Simulation summary

We ran r2SCAN+rVV10 with HSE06 band edges on Ca2Si(001) on TaON(100) and found that its valence band offset of Ca2Si with respect to TaON is 2.02 eV and its conduction band offset of Ca2Si with respect to TaON is -0.383 eV. We ran r2SCAN+rVV10 with HSE06 band edges on InGaP2(112) [zincblende (110)] on RbDyO2(10-11) (remark: 4f levels left out) and found that its valence band offset of InGaP2 with respect to RbDyO2 is 1.59 eV and its conduction band offset of InGaP2 with respect to RbDyO2 is -1.67 eV.